Computed values

With DD-RSH-CAM, we obtain for BaWSe4 (#141) (-1% biaxial strain in the (001) plane) a calculated smallest direct gap of 2.192 eV.

With r²SCAN+D3(BJ)-ATM+SOC, we obtain for Sc5SiTe4 (I4/m) (+3% biaxial strain in the (001) plane) a calculated band gap of 0.0 eV.

Calculations on Y3RhO6 (R-3) with r²SCAN with the gap of HSE06, with independent particles yield a film's extinction coefficient k at 193 nm of 1.04 and a film's refractive index n at 193 nm of 2.74.

With DFT-r2SCAN, we obtain for SrNp2F12 (#140) a nearest neighbours (Np–F) of 2.08 Å and a nearest neighbours (Sr–F) of 2.49 Å.

With DFT-r2SCAN, we obtain for chalcopyrite TlCuS2 an interband ε2 (0.5 eV) of 8.1, an interband ε2 (0.75 eV) of 8.5, an interband ε2 (1 eV) of 13, an interband ε2 (1.25 eV) of 16, an interband ε2 (1.5 eV) of 11 and an interband ε2 (2 eV) of 8.2.

Calculations on CaScNi2As2 (#164) with DFT-PBEsol yield a bulk modulus of 96 GPa.

Calculations on Ti2Si (#129) with DFT-r2SCAN yield a density of states within about 0.2 eV of the Fermi level of 0.873 states/eV per atom, a Drude plasma energy (mean over directions) of 3.693 eV, a Drude plasma energy (in the basal plane) of 4.078 eV, a Drude plasma energy (along c) of 2.767 eV, a resistivity times mean free path, ρλ (mean over directions) of 11.82 10⁻¹⁶ Ω m² and a resistivity times mean free path, ρλ (in the basal plane) of 9.628 10⁻¹⁶ Ω m².

Calculations on Zn4SnO5 (Pca21) with r²SCAN+rVV10 yield a density of 5.74 g/cm³, an energy above competing phases of 15 meV/atom and a cohesive energy of 4.05 eV/atom.

With DFT-PBEsol, we obtain for Ca2ZnNi2 (#71) (-0.8% biaxial strain in the (100) plane) a lowest optical phonon at the zone centre (negative if imaginary) of 124.6 cm⁻¹.

With DFT-r2SCAN, we obtain for La3Ag4Au2 (#12) an elastic constant (C46) of 2.8 GPa.

With DFT-r2SCAN, we obtain for an isolated Si solute atom in LaRhSn2 (#63) (remark: it replaces Sn; with a chemical potential of -0.56 eV for the replaced atom) a heat of solution from its element of -0.81 eV.

With DFT-r2SCAN, we obtain for strontium magnesium diphosphate (SrMgP2O7) (#14) an electron Frohlich coupling of 2.85, an electron polaron binding of 169 meV, an electron polaron mass of 0.88 m_e and a mean longitudinal polar phonon of 57 meV.